At the GGA-PBEsol level, CuAu-ordered Ga0.5Al0.5N ((001) in-plane biaxial strain of +0.5%) (remark: doubtful) shows a mean in-plane stress, positive in tension of 1.151 GPa. At the GGA-PBEsol level, GaCaSiH (space group P3m1, No. 156) (ε_biax = +3% in the (0001) plane, all other strains zero) (remark: doubtful) shows a mean in-plane stress, positive in tension of 5.411 GPa.